Calculated properties

We ran r²SCAN on Cd₂MgCaSe₄ (P2/m) and found that its frequency of the lowest Γ-point optical mode (negative values denote imaginary frequencies) is 38.91 1/cm.
When FeN₂F₂ (C2/m) is calculated with r2SCAN+rVV10, the cell volume per atom is 14.1 Å³/atom.
We ran r2SCAN+rVV10 on C₁₀H₁₀Br₂Cl₆N₂Sn (P2₁/c) and found that its energy offset between the first and second valence bands is 0.00 eV.
When Zr₂Mn₂C₃ (C2/m) is calculated with r²SCAN, the elastic stiffness constant C46 is -14.0 GPa.
When RhPd₇Cu₄ (P-1) is calculated with r²SCAN, the computed E_g is 0.00 eV.
We ran HSE06 on MgCr₄Se₈ (F-43m) and found that its computed E_g is 0.00 eV.
When BiFeO₃ (P2₁3) is calculated with r2SCAN+U, the computed E_g is 2.28 eV.
We ran a dielectric-dependent hybrid+SOC on the PbZrₓSn₁₋ₓO₃ (x = 0.75)/BiInO₃ interface, (001) orientation, at the in-plane lattice constant of PbZr₀.₇₅Sn₀.₂₅O₃ and found that its valence band offset of PbZr₀.₇₅Sn₀.₂₅O₃ with respect to BiInO₃ is -0.031 eV, its computed band gap E_g of PbZr₀.₇₅Sn₀.₂₅O₃ is 3.600 eV and its computed band gap E_g of BiInO₃ is 3.398 eV.
We ran r²SCAN on Hf₂Pd₉Ag (P4/mmm) and found that its minimum Hf–Pd interatomic distance is 2.74 Å, its nearest-neighbour Pd–Pd distance is 2.79 Å and its minimum Pd–Ag interatomic distance is 2.81 Å.
When Ba₂PtAuN (P4/mmm) is calculated with r2SCAN+rVV10, the avg. Bader charge (Ba) is 1.30 e, the avg. Bader charge (Pt) is -0.27 e, the avg. Bader charge (Au) is -1.08 e and the avg. Bader charge (N) is -1.24 e.
We ran r²SCAN on Au₂Sn₂Bi (P4/mbm) and found that its Au 5d partial density of states at the Fermi level per eV per Au atom is 0.090, its Sn 5s partial density of states at the Fermi level per eV per Sn atom is 0.092, its Sn 5p partial density of states at the Fermi level per eV per Sn atom is 0.48, its Bi 6s partial density of states at the Fermi level per eV per Bi atom is 0.032 and its Bi 6p partial density of states at the Fermi level per eV per Bi atom is 0.50.
When Li on Mg's site in BaCa2MgSi2O8 (P-3) (in the growth that favours it most) is calculated with r2SCAN with HSE06 band edges (remark: further charges may be stable), the defect formation energy at mid-gap is -0.64 eV.